First-principles data

When Na3AlF6 (cryolite, P21/c) at ambient pressure is measured, the refractive index is 1.33 (single crystal, at 589 nm, mean refractive index). We ran HSE06+BSE on Na3AlF6 (sodium hexafluoroaluminate) (I4/mmm, #139) (at 15 GPa) and found that its E_b (lowest direct exciton) is 1.813 eV, its energy of the first bright exciton is 6.652 eV and its refractive index n at 589 nm with electron-hole interaction is 1.390.